Calculated properties

## scheelite WSrO₄ (I4₁/a)
r2SCAN results
minimum surface energy among terminations of the (001) plane: 0.544 J/m^2